Formula; Symmetry; Functional; Absorption cross section per unit volume of a small sphere in water from 400 to 700 nm [μm²/μm³]; Absorption cross section per unit volume of a small sphere in water from 700 to 1350 nm [μm²/μm³]
orthorhombic ScTi4N6; Cmcm; r2SCAN meta-GGA; 5.3; 8.0
orthorhombic Mg3Ir4Sn; Pmmm; r2SCAN meta-GGA; 19; 7.8
hexagonal Li2Sb; P-62c; r2SCAN meta-GGA; 10; 2.2
HfZr; P-6m2; r2SCAN meta-GGA; 11; 4.1
orthorhombic Ni2CoS4; Imma; r2SCAN meta-GGA; 17; 5.3
Y2PtCu3; Pmm2; r2SCAN meta-GGA; 22; 4.7
LaIn6Sn; Cmmm; r2SCAN meta-GGA; 11; 2.0
rhombohedral Sr2Ca2Pt3; R-3m; r2SCAN meta-GGA; 21; 7.6
monoclinic Y4SbPTe2; P2/m; r2SCAN+rVV10; 12; 14
cubic Sc6Ni16Al7; Fm-3m; r2SCAN meta-GGA; 19; 5.5
AuZn2Sn; Cm; r2SCAN meta-GGA; 11; 2.7
cubic SrMg3; Fm-3m; r2SCAN meta-GGA; 19; 5.3
monoclinic Ag3Au2Zn9; C2/m; r2SCAN meta-GGA; 12; 2.6
orthorhombic Mo3Rh2Ir3; Immm; r2SCAN meta-GGA; 7.0; 2.3
Ba3In2GeSi; Imm2; r2SCAN meta-GGA; 13; 4.5
tetragonal NbV2In; P4/mmm; r2SCAN meta-GGA; 8.6; 3.2